Calculated properties

| crystal | symmetry | method | result |
|---|---|---|---|
| InCu₂TeS₂ | Cc | r2SCAN meta-GGA | In-site Vzz -3.92 ×10²¹ V/m²; EFG asymmetry parameter η at the In site 0.67; size of the In NMR quadrupolar coupling CQ 73.2 MHz; highest In NQR frequency 11.7 MHz; Te-site Vzz 15.8 ×10²¹ V/m²; EFG asymmetry parameter η at the Te site 0.79 |
| NiPd2Sb6 | P-31m | r2SCAN meta-GGA | Ni-site Vzz -3.85 ×10²¹ V/m²; EFG asymmetry parameter η at the Ni site 0.00; size of the Ni NMR quadrupolar coupling CQ 15.1 MHz; highest Ni NQR frequency 7.54 MHz; Pd-site Vzz -1.12 ×10²¹ V/m²; EFG asymmetry parameter η at the Pd site 0.00 |
| Ni₂Ca₂Si | Immm | r2SCAN meta-GGA | Ca-site Vzz -2.50 ×10²¹ V/m²; EFG asymmetry parameter η at the Ca site 0.77; size of the Ca NMR quadrupolar coupling CQ 2.46 MHz; highest Ca NQR frequency 0.495 MHz; Ni-site Vzz -4.51 ×10²¹ V/m²; EFG asymmetry parameter η at the Ni site 0.31 |
| VZnO₃ | P1̄ | r²SCAN+U | Zn-site Vzz -7.24 ×10²¹ V/m²; EFG asymmetry parameter η at the Zn site 0.36; size of the Zn NMR quadrupolar coupling CQ 21.3 MHz; highest Zn NQR frequency 6.25 MHz; V-site Vzz 4.51 ×10²¹ V/m²; EFG asymmetry parameter η at the V site 0.36 |
| ordered Ta₂.₅Nb₀.₅Mo₂ | P4/mmm | r2SCAN meta-GGA | Nb-site Vzz -0.76 ×10²¹ V/m²; EFG asymmetry parameter η at the Nb site 0.00; size of the Nb NMR quadrupolar coupling CQ 5.86 MHz; highest Nb NQR frequency 0.977 MHz |
| NaCa₂C₃H | P4/mbm | r2SCAN meta-GGA | Na-site Vzz -1.56 ×10²¹ V/m²; EFG asymmetry parameter η at the Na site 0.00; size of the Na NMR quadrupolar coupling CQ 3.92 MHz; highest Na NQR frequency 1.96 MHz; Ca-site Vzz 1.84 ×10²¹ V/m²; EFG asymmetry parameter η at the Ca site 0.65 |
| In₂Cu₂Pd₃ | C2/m | r2SCAN meta-GGA | Cu-site Vzz 0.90 ×10²¹ V/m²; EFG asymmetry parameter η at the Cu site 0.96; size of the Cu NMR quadrupolar coupling CQ 4.78 MHz; highest Cu NQR frequency 2.74 MHz; In-site Vzz 6.66 ×10²¹ V/m²; EFG asymmetry parameter η at the In site 0.20 |
| TmErO₂Se | P2₁/m | r2SCAN meta-GGA | Se-site Vzz 5.27 ×10²¹ V/m²; EFG asymmetry parameter η at the Se site 0.99 |